First-principles data

| formula | space group | method | result |
|---|---|---|---|
| AgIrCuAl3 | P2/m | r2SCAN | unit-cell volume (Z = 1) 101.9 Å³ |
| MgSn3 | Pm-3m | PBEsol | unit-cell volume 100.0 Å³; number of formula units Z 1 |
| InSb | Pmna | PBEsol | unit-cell volume 436.6 Å³; number of formula units Z 8; volume per atom 27.29 Å³ |
| calcite LuBO3 | - | r2SCAN+rVV10 | unit-cell volume (hexagonal axes, Z = 6) 334.8 Å³ |
| Rb5CuO2Te | P4/mmm | PBEsol | unit-cell volume (Z = 1) 288.2 Å³; volume per atom 32.02 Å³ |
| BaBeCl4 | I41/a | r2SCAN | unit-cell volume 615.4 Å³; number of formula units Z 4 |
| NbRuAs | F-43m | r2SCAN | unit-cell volume 209.0 Å³; number of atoms in the cell 12 |
| zircon-type DyVO4 | - | r2SCAN | unit-cell volume (24 atoms) 319.7 Å³ |